{"formula": "FeGa2Te4", "sg": "P-42m", "xc": "hybrid DFT (HSE06)", "net moment per formula unit [μB]": 0.00}
{"formula": "hexagonal Ti5B4S3", "sg": "P-6m2", "xc": "DFT (PBEsol)", "net moment per formula unit [μB]": 0.00}
{"formula": "Sc10Ti4N15", "sg": "C2/m", "xc": "DFT (r2SCAN)", "net moment per formula unit [μB]": 0.00}
{"formula": "tetragonal ScHfCo2", "sg": "P4/mmm", "xc": "DFT (LDA)", "net moment per formula unit [μB]": 0.00}
{"formula": "trigonal Mg4SiTe2", "sg": "P3m1", "xc": "r²SCAN+rVV10", "net moment per formula unit [μB]": 0.00}
{"formula": "Bi2WO6", "sg": "Pca21", "xc": "r²SCANh", "net moment per formula unit [μB]": 0.00}
{"formula": "orthorhombic Ba2WS5", "sg": "Pnma", "xc": "r²SCAN+rVV10", "net moment per formula unit [μB]": 0.00}
{"formula": "orthorhombic lanthanum manganese oxide", "xc": "hybrid DFT (HSE06)", "net moment per formula unit [μB]": 4.0}
{"formula": "orthorhombic HfTaN3", "sg": "Pnma", "xc": "DFT (r2SCAN)", "net moment per formula unit [μB]": 0.00}
{"formula": "NaGeAsS", "sg": "P3m1", "xc": "DFT (r2SCAN)", "net moment per formula unit [μB]": 0.00}
{"formula": "Ba3Ti2O6(O2)", "sg": "Cm", "xc": "r²SCAN+U+rVV10", "net moment per formula unit [μB]": 0.00}
{"formula": "rhombohedral Ni2PtCu3", "sg": "R-3m", "xc": "DFT (r2SCAN)", "net moment per formula unit [μB]": 1.25}
{"formula": "Cs2ZrF6", "sg": "P-3m1", "xc": "PBE0", "net moment per formula unit [μB]": 0.00}
{"formula": "tetragonal Cs2TcBrCl5", "sg": "I4mm", "xc": "r²SCAN+rVV10", "net moment per formula unit [μB]": 0.00}
{"formula": "monoclinic Mn3FeCo4P4", "sg": "Pm", "xc": "DFT (PBE)", "net moment per formula unit [μB]": 11.09}
{"formula": "tetragonal Mg2NiRhAs2", "sg": "P-4m2", "xc": "DFT (r2SCAN)", "net moment per formula unit [μB]": 0.00}